First-principles data

stannite HgCu₂SiTe₄ [I4̄2m], temperature: 300 | derived from AMSET without the carriers' screening of phonons (r2SCAN's bands fitted to HSE06's, with spin-orbit coupling), and from the phonons' Boltzmann equation (r2SCAN+rVV10) | ZT_max (n-type, T = 600 K, κph scaled from 300 K): 0.82